FeScF5 (P21/c) by r²SCAN+U -> 11 component of the elastic stiffness tensor in Voigt notation 62.1 GPa, 12 component of the elastic stiffness tensor in Voigt notation 39.7 GPa, 13 component of the elastic stiffness tensor in Voigt notation 8.9 GPa, 22 component of the elastic stiffness tensor in Voigt notation 68.2 GPa, 23 component of the elastic stiffness tensor in Voigt notation 13.4 GPa, 33 component of the elastic stiffness tensor in Voigt notation 83.6 GPa
ordered Sr$_{0.5}$Ca$_{0.5}$TiO$_{3}$ (No. 123), superlattice with 1/1 periodicity by revTPSS -> median optical transition energy 5.789 eV